{"compound": "Cu₂LaSc", "space_group": "R3̄m", "method": "DFT (r2SCAN)", "minimum Sc–Cu interatomic distance [Å]": 2.70, "minimum La–Cu interatomic distance [Å]": 2.91}